Calculated properties

hybrid DFT (HSE06) run on In3SbSe2 (I4/mmm) finished: computed E_g = 0.00 eV